Calculated properties

We ran DFT (r2SCAN) on CoPt3Ge4 in Pm, #6 and found that its unit cell volume is 123.8 Å³ and its number of formula units Z is 1.
When rock-salt CdSe is calculated with mBEEF, the unit cell volume (8 atoms) is 186.7 Å³ and the volume per atom is 23.33 Å³.
We ran r2SCAN+rVV10 on C12H12O7 in P-1 and found that its unit cell volume (Z = 2) is 542.5 Å³.
We ran PET-OMat-S (machine-learned potential) on Ti2CrN3 in I4/mmm, #139 and found that its unit cell volume is 112.1 Å³, its number of atoms in the cell is 12 and its volume per atom is 9.342 Å³.
When wurtzite CdTe in P63mc is calculated with SCAN, the unit cell volume (4 atoms) is 138.0 Å³.
When SnGe2SiO8 in Pmmm, #47 is calculated with MACE-MPA-0 (machine-learned potential), the unit cell volume is 239.9 Å³ and the number of formula units Z is 2.
We ran SCAN on Ba2V2Te2O11 in P21/m, #11 and found that its unit cell volume is 549.8 Å³ and its number of formula units Z is 2.
We ran DFT (r2SCAN) on RuRhZn6 in Fm-3m, #225 and found that its unit cell volume is 428.2 Å³, its number of atoms in the cell is 32 and its volume per atom is 13.38 Å³.
When MgSnN2 in P3m1, #156 is calculated with PET-OMat-S (machine-learned potential), the unit cell volume is 57.84 Å³ and the number of formula units Z is 1.
When PbSb2O6-type SrSb2O6 in P-31m is calculated with DFT (r2SCAN), the unit cell volume is 130.9 Å³ and the number of formula units Z is 1.
We ran PET-MAD-S 1.6 (machine-learned potential) on Lu4SeS3 in Pm-3m, #221 and found that its unit cell volume is 160.4 Å³ and its number of formula units Z is 1.
We ran DFT (r2SCAN) on CsCl-type CdY and found that its unit cell volume (Z = 1) is 52.15 Å³.
We ran DFT-LDA on 1T-TiSe2 in P-3m1, #164 and found that its unit cell volume is 61.05 Å³ and its number of atoms in the cell is 3.
When KCuSc2Te4 in P2/m is calculated with r2SCAN+rVV10, the unit cell volume is 461.9 Å³ and the number of atoms in the cell is 16.
We ran r2SCAN+rVV10 on KSnP in P63mc, #186 and found that its unit cell volume (Z = 2) is 174.4 Å³.
We ran DFT (PBEsol) on Pt2Si in I4/mmm and found that its unit cell volume (Z = 2) is 91.79 Å³ and its volume per atom is 15.30 Å³.
When Pb3SeO6 in Cmcm is calculated with r2SCAN+rVV10, the unit cell volume (Z = 4) is 746.3 Å³.
We ran hybrid DFT (HSE06) on SrMgCu2Si2 in P-3m1, #164 and found that its unit cell volume (6 atoms) is 111.0 Å³ and its volume per atom is 18.50 Å³.
We ran r2SCAN+rVV10 on TiS2 in R-3m, #166 and found that its unit cell volume (hexagonal axes, Z = 3) is 190.4 Å³.
When CaFe2ZrO6 in C2/c is calculated with DFT (r2SCAN), the unit cell volume is 520.0 Å³ and the number of atoms in the cell is 40.
We ran DFT (r2SCAN) on LiIr in Pm-3m, #221 and found that its unit cell volume (Z = 1) is 23.64 Å³ and its volume per atom is 11.82 Å³.
We ran r2SCAN+U on Ni(BF4)F in C2/c and found that its unit cell volume (Z = 4) is 336.6 Å³.
We ran PET-OMat-S (machine-learned potential) on ScPdZn in Cmcm, #63 and found that its unit cell volume is 209.9 Å³ and its number of atoms in the cell is 12.
We ran r2SCAN+D3(BJ) on Hf2SSe3 in P3m1 and found that its unit cell volume is 146.1 Å³ and its number of formula units Z is 1.
We ran PET-OMat-S (machine-learned potential) on SiNbC2 in I41/amd and found that its unit cell volume (Z = 4) is 164.4 Å³.
When AlB3N3P in P3m1, #156 is calculated with PET-OMAD-S+D3(BJ) (machine-learned potential) (remark: doubtful: it relaxed to a cell whose proportions differ from the given one's by over 8%), the unit cell volume (Z = 1) is 76.30 Å³ and the volume per atom is 9.538 Å³.
We ran PBE+D3(BJ) on WMoS2Se2 in P3m1 and found that its unit cell volume is 222.2 Å³ and its number of atoms in the cell is 12.
We ran optB86b-vdW on Y3PdNiCuAl3 in P-6, #174 and found that its unit cell volume is 169.7 Å³, its number of atoms in the cell is 9 and its volume per atom is 18.85 Å³.
When A15 V3Ge is calculated with PET-OMAD-S (machine-learned potential), the unit cell volume is 104.0 Å³, the number of formula units Z is 2 and the volume per atom is 13.00 Å³.
When SnAsS3 in R-3 is calculated with rVV10, the unit cell volume (hexagonal axes, 30 atoms) is 778.5 Å³.
When BaAu2GaAl in P4/nmm is calculated with DFT (PBEsol), the unit cell volume (Z = 2) is 221.0 Å³.
When C14H20MnN2O14 in P-1 is calculated with r2SCAN+U+rVV10, the unit cell volume (Z = 1) is 466.1 Å³.